Calculated properties

formula & symmetry & case & theory & remark & result \\
\hline
antiperovskite Rb$_{3}$OBr & - & electron transport & r2SCAN + spin-orbit coupling & The undoped crystal's own electrons and holes change the coefficient by 10 μV/K or more up to 10¹⁸ per cm³ at 900 K, and the second set's often at heavier doping and lower temperature too. Those values hang on the gap, and on giving electrons and holes the same relaxation time. r2SCAN usually makes a gap too narrow. HSE06 gives these bands a gap of 1.61 eV & Seebeck coefficient S at T = 600 K and doping concentration 1e+18 cm⁻³ -456 μV K⁻¹; Seebeck coefficient S at T = 600 K and doping concentration 1e+19 cm⁻³ -262 μV K⁻¹; Seebeck coefficient S at T = 600 K and doping concentration 1e+20 cm⁻³ -101 μV K⁻¹ \\
rhombohedral TiTa$_{4}$ & R$\bar{3}$m, #166 & -2.4% (0001) biaxial strain & PET-OMAD-S (machine-learned potential) & - & frequency of the lowest Γ-point optical mode (negative values denote imaginary frequencies) 87.45 cm-1 \\
triclinic GePb$_{2}$Si$_{2}$C$_{4}$Sn & P1, #1 & +1% [001] uniaxial strain & r²SCAN & - & frequency of the lowest Γ-point optical mode (negative values denote imaginary frequencies) 88.59 cm-1 \\
fibrous red phosphorus & - & Si$_{P}$, 2i site at (0.08, 0.42, 0.07) & r2SCAN+rVV10 with HSE06 band edges & - & zero-phonon line energy E$_{ZPL}$ for capture of a hole by the defect with charge -1 1.26 eV; lattice relaxation energy for hole capture by the -1 charge state 0.28 eV; mean phonon energy E$_{ph}$ for capture of a hole by the -1 charge state 26 meV; classical barrier height E$_{b}$ for nonradiative h⁺ capture at q = -1 0.86 eV; emission peak energy for radiative hole capture in charge state -1 0.98 eV; emission FWHM at room temperature for hole capture in charge state -1 0.29 eV \\